r2SCAN+rVV10 predicts that C10H12As2Cl4O2S2 (P21/c) has an energy above the hull (EAH) of 154 meV atom⁻¹, a crystal binding energy relative to isolated atoms of 4.31 eV per atom and a crystallographic density D_x of 2.09 g/cc. r2SCAN+rVV10 gives TlHgIBr2 (P21/m) an energy above the hull (EAH) of 35 meV atom⁻¹, a crystal binding energy relative to isolated atoms of 2.13 eV per atom, a crystallographic density D_x of 6.49 g/cc and a formation energy with SOC of -0.586 eV per atom. r2SCAN+U predicts that MgMnP2O7 (C2) has an energy above the hull (EAH) of 0.0 meV atom⁻¹ and a crystallographic density D_x of 3.47 g/cc. r2SCAN gives PbSbO2Br (Cmcm) an energy above the hull (EAH) of 0.0 meV atom⁻¹, a crystal binding energy relative to isolated atoms of 3.83 eV per atom, a crystallographic density D_x of 7.26 g/cc and a formation energy with SOC of -1.278 eV per atom.